crystal & space group & system & functional & remark & result \\
\hline
Mg2HgS3 & Fdd2 & interstitial Mg & r2SCAN with HSE06 band edges & - & number of unpaired electrons in the +2 charge state 0.00; number of unpaired electrons in the +1 charge state 1; number of unpaired electrons in the 0 charge state 0.00 \\
luzonite-type In3GaAs4 & P-43m & As on In's site & r2SCAN+rVV10 with HSE06 band edges & further charges may be stable & number of unpaired electrons in the +2 charge state 0.00; number of unpaired electrons in the +1 charge state 1 \\
4H-stannic sulfide & P6$_3$mc & S-site O, 2b site (1/3, 2/3, 0.38) & r2SCAN+rVV10 with HSE06 band edges & - & number of unpaired electrons in the +1 charge state 1; number of unpaired electrons in the 0 charge state 0.00 \\
monoclinic GaNbO$_4$ (gallium orthoniobate) & C2/m & Nb on the Ga site & r2SCAN with HSE06 band edges & further charges may be stable & number of unpaired electrons in the +2 charge state 0.00; number of unpaired electrons in the +1 charge state 1; number of unpaired electrons in the 0 charge state 2; number of unpaired electrons in the -1 charge state 1 \\
Cu2P7 & C2/m & S on P's site, site 8j at 0.12 0.34 0.17 & r2SCAN with HSE06 band edges & - & number of unpaired electrons in the +1 charge state 0.00; number of unpaired electrons in the 0 charge state 1; number of unpaired electrons in the -1 charge state 0.00 \\
orthorhombic Cu$_2$KNbSe$_4$ & Ama2 & Se self-interstitial & r2SCAN+rVV10 with HSE06 band edges & - & number of unpaired electrons in the 0 charge state 0.00; number of unpaired electrons in the -1 charge state 1; number of unpaired electrons in the -2 charge state 0.00 \\
triclinic Li$_2$O$_4$Rb$_2$Si & P$\bar{1}$ & Li on the Si site & r2SCAN with HSE06 band edges & further charges may be stable & number of unpaired electrons in the 0 charge state 1; number of unpaired electrons in the -1 charge state 0.00; number of unpaired electrons in the -2 charge state 1; number of unpaired electrons in the -3 charge state 0.00 \\
B-Ta2O5 & C2/c & Mg on Ta's site & r2SCAN with HSE06 band edges & - & number of unpaired electrons in the +2 charge state 1; number of unpaired electrons in the +1 charge state 0.00; number of unpaired electrons in the 0 charge state 1; number of unpaired electrons in the -1 charge state 0.00; number of unpaired electrons in the -3 charge state 0.00 \\
CuTiPSe5 & P-1 & Ti vacancy, site 2i at 0.23 0.5 0.5 & r2SCAN+rVV10 with HSE06 band edges & further charges may be stable & number of unpaired electrons in the +1 charge state 1; number of unpaired electrons in the 0 charge state 0.00; number of unpaired electrons in the -2 charge state 0.00; number of unpaired electrons in the -3 charge state 1 \\
monoclinic Ge$_2$K$_2$O$_7$Zr & C2/c & Zr-site Al & r2SCAN with HSE06 band edges & - & number of unpaired electrons in the +1 charge state 0.00; number of unpaired electrons in the 0 charge state 1; number of unpaired electrons in the -1 charge state 0.00 \\
cubic ordered Mg$_{0.25}$Zn$_{0.75}$S & P$\bar{4}$3m & vacant S site & r2SCAN with HSE06 band edges & - & number of unpaired electrons in the +2 charge state 0.00; number of unpaired electrons in the 0 charge state 0.00; number of unpaired electrons in the -1 charge state 1; number of unpaired electrons in the -2 charge state 0.00 \\
HgCd2S3 & Cmc21 & Fe on Cd's site & r2SCAN+rVV10 with HSE06 band edges & further charges may be stable & number of unpaired electrons in the +1 charge state 5; number of unpaired electrons in the 0 charge state 4 \\
orthorhombic ordered Sr$_{2.5}$Ca$_{0.5}$AlO$_4$F & Fmm2 & Sr-site La, Wyckoff position 8d at (0.17, 0, 0.34) & r2SCAN with HSE06 band edges & further charges may be stable & number of unpaired electrons in the +1 charge state 0.00; number of unpaired electrons in the 0 charge state 1 \\
trigonal Al$_2$Mg$_2$S$_5$ & P$\bar{3}$m1 & Al-site Be & r2SCAN+rVV10 with HSE06 band edges & further charges may be stable & number of unpaired electrons in the 0 charge state 1; number of unpaired electrons in the -1 charge state 0.00 \\
brannerite-type zinc metavanadate & - & Zn-site Li & r2SCAN with HSE06 band edges & - & number of unpaired electrons in the +3 charge state 2; number of unpaired electrons in the -1 charge state 0.00 \\
Sc3InS6 & R3 & Zr on Sc's site, site 3a at 0 0 0.2 & r2SCAN with HSE06 band edges & - & number of unpaired electrons in the +1 charge state 0.00; number of unpaired electrons in the 0 charge state 1 \\